Simulation summary

Task: estimate the r2SCAN result for Ti3Ta2C4 (C2/m).
Answer: dω/dP of the highest-frequency phonon 3.0 cm-1/GPa, Grüneisen constant of the highest-frequency vibration 0.97, minimum mode Grüneisen parameter for frequencies at or above 50 cm-1 0.3 and bulk modulus of elasticity 232 GPa

Task: estimate the r²SCAN shifted to the HSE06 gap result for Rb2SeO4 (Pnma, #62).
Answer: threshold energy for direct absorption of 1 per micrometer 6.89 eV, computed onset energy in excess of the band gap E_g 0.92 eV, threshold energy for direct absorption of 10 per micrometer 7.22 eV, direct optical absorption coefficient α at λ = 589 nm 0.00 per μm and ideal solar conversion efficiency of a 0.5 micron thick PV cell without phonon-assisted absorption 0.0 %

Task: estimate the r2SCAN result for YIrB4 (Cmmm).
Answer: 44 component of the elastic stiffness tensor in Voigt notation 179 GPa, 55 component of the elastic stiffness tensor in Voigt notation 79.6 GPa and 66 component of the elastic stiffness tensor in Voigt notation 188 GPa

Q: What does r²SCAN+rVV10 give for CaSr2SbN (P4/mmm, #123)?
A: The magnitude of C_Q(Ca) is 10.6 MHz, the highest nuclear quadrupole resonance frequency of calcium is 2.26 MHz, the EFG V_zz (Sb) is -8.56 ×10²¹ V/m², the (V_xx − V_yy)/V_zz at the Sb site is 0.00, the magnitude of C_Q(Sb) is 112 MHz and the highest nuclear quadrupole resonance frequency of antimony is 33.7 MHz.

Task: estimate the r2SCAN result for monoclinic AgO.
Answer: 11 component of the elastic stiffness tensor in Voigt notation 101 GPa, 12 component of the elastic stiffness tensor in Voigt notation 71.0 GPa, 13 component of the elastic stiffness tensor in Voigt notation 61.7 GPa, 22 component of the elastic stiffness tensor in Voigt notation 76.6 GPa, 23 component of the elastic stiffness tensor in Voigt notation 60.3 GPa and 33 component of the elastic stiffness tensor in Voigt notation 140 GPa

Task: estimate the r2SCAN result for Al3AuPt4La2 (P-4m2, #115).
Answer: 5d-projected local density of states at the Fermi level per eV per lanthanum atom 0.56, 4f-projected local density of states at the Fermi level per eV per lanthanum atom 0.081, 5d-projected local density of states at the Fermi level per eV per platinum atom 0.20, 5d-projected local density of states at the Fermi level per eV per gold atom 0.072 and 3p-projected local density of states at the Fermi level per eV per aluminum atom 0.40

Q: What does r2SCAN give for substitutional Ga on the Hg site in ordered Mg0.25Hg0.75Te (P-43m, #215) (1 in 12) (remark: doubtful)?
A: The substitution energy E_sub is -0.04 eV.

Q: What does r2SCAN give for Hf3Si (Cmcm)?
A: The atomic volume is 19.1 Å³ per atom.

Task: estimate the LDA result for GaBP2 (P3m1, #156) (+1.5% biaxial strain in the (0001) plane).
Answer: E_strained − E_unstrained 5.575 meV atom⁻¹ and average in-plane normal stress (+ tensile, − compressive) 3.802 GPa

Task: estimate the r2SCAN result for Fe4NaN4 (I4/m, #87).
Answer: shear modulus 37 GPa and E-modulus 99 GPa

Q: What does HSE06 give for MnCs3Br5 (I4/mcm, #140)?
A: The computed bandgap energy is 5.03 eV.

Q: What does HSE06 give for substitutional Mg on the Al site in AlN glass (mean over sites) (remark: this method failed its lab check in oxides; a learned potential made the glass; the carrier often lies away from the defect)?
A: The charge-state transition level (0/-1) referenced to the VBM is 0.88 eV and the charge-state transition level (0/-1) under the CBM is 2.64 eV.